Simulation summary

Within r2SCAN+U, MnSn$_{3}$(PO$_{4}$)$_{4}$ in Pm is found to have a shortest P–O bond length of 1.48 Å, a shortest Sn–O bond length of 2.01 Å and a shortest Mn–O bond length of 2.10 Å.